DFT results

## Co2PtNi8 (space group C2/m)
PBEsol+DMFT results
electronic specific heat coefficient: 211.2 mJ/(mol K²)

## intermetallic MgHfPdIn (space group F-43m, #216)
PBEsol+DMFT results
electronic specific heat coefficient: 3.628 mJ/(mol K²)

## lithium ruthenium oxide Li2RuO3 (space group C2/c, #15), ordering with C2 symmetry, 56% of pairs unlike
PBEsol+DMFT results
electronic specific heat coefficient: 27.780 mJ/(mol K²)

## titanium cobalt germanide TiCo4Ge3 (space group I4/mmm, #139), pressurized to 9 GPa
PBEsol+DMFT results
electronic specific heat coefficient: 42.128 mJ/(mol K²)

## strontium copper oxide Sr2Cu3O5 (space group Cmmm, #65)
PBEsol+DMFT results
electronic specific heat coefficient: 10.45 mJ/(mol K²)

## ordered CoGa0.75Al0.25 (space group R-3m, #166)
PBEsol+DMFT results
electronic specific heat coefficient: 3.254 mJ/(mol K²)

## ScMn2B6 (space group Immm)
PBEsol+DMFT results
electronic specific heat coefficient: 21.492 mJ/(mol K²)

## intermetallic MgHfCo2 (space group Fm-3m, #225)
PBEsol+DMFT results
electronic specific heat coefficient: 3.000 mJ/(mol K²)

## chromium aluminum carbide Cr5Al2C3 (space group R-3m, #166)
PBEsol+DMFT results
electronic specific heat coefficient: 39.45 mJ/(mol K²)

## Co4ZnSi3 (space group R3), -1.6% biaxial strain in the (0001) plane
PBEsol+DMFT results
electronic specific heat coefficient: 27.112 mJ/(mol K²)

## B2 Se1 Sn1 V4 (space group P-6m2, #187)
PBEsol+DMFT results
electronic specific heat coefficient: 13.032 mJ/(mol K²)

## ruthenium iron phosphide RuFeP2 (space group P21/m, #11), +1% isotropic strain within the (001) plane
PBEsol+DMFT results
electronic specific heat coefficient: 8.164 mJ/(mol K²)

## NdRhSi3 (space group I4mm), (100) surface, 4.2 Å film
PBEsol+DMFT results
electronic specific heat coefficient: 11.960 mJ/(mol K²)

## intermetallic NbMo2In9 (space group Fmmm, #69)
PBEsol+DMFT results
electronic specific heat coefficient: 48.30 mJ/(mol K²)

## tantalum niobium vanadium nitride TaNb2VN4 (space group P-6m2, #187), (11-20) facet, 7.2 Å slab
PBEsol+DMFT results
electronic specific heat coefficient: 16.344 mJ/(mol K²)

## vanadium gold sulfide V2AuS4 (space group Imm2, #44), (100) facet, 4.7 Å slab
PBEsol+DMFT results
electronic specific heat coefficient: 17.563 mJ/(mol K²)

## iron selenide FeSe (space group P63/mmc, #194)
PBEsol+DMFT results
electronic specific heat coefficient: 41.10 mJ/(mol K²)
measured: FeSe (P4/nmm): Sommerfeld coefficient = 6.84 mJ/(mol K²) (single crystal, normal state, fit to 9 T data below 10 K, relaxation calorimetry)

## intermetallic IrRh2Al4 (space group Cmmm, #65)
PBEsol+DMFT results
electronic specific heat coefficient: 6.594 mJ/(mol K²)

## Ge1 Pt1 Ru3 Si3 (space group P4mm, #99), (110) facet, 4.2 Å slab
PBEsol+DMFT results
electronic specific heat coefficient: 12.264 mJ/(mol K²)

## barium titanium oxide Ba2Ti13O22 (space group Cmce, #64)
PBEsol+DMFT results
electronic specific heat coefficient: 66.23 mJ/(mol K²)

## intermetallic Zr4CoRh (space group P4/nmm, #129), (2,2) superlattice
PBEsol+DMFT results
electronic specific heat coefficient: 20.442 mJ/(mol K²)

## ErNi3Si2 (space group P6/mmm)
PBEsol+DMFT results
electronic specific heat coefficient: 10.974 mJ/(mol K²)

## intermetallic Hf5Ru4Co (space group P4/mmm, #123)
PBEsol+DMFT results
electronic specific heat coefficient: 12.25 mJ/(mol K²)

## intermetallic NbNi2 (space group Fd-3m, #227), +1.6% isotropic strain within the (001) plane
PBEsol+DMFT results
electronic specific heat coefficient: 16.935 mJ/(mol K²)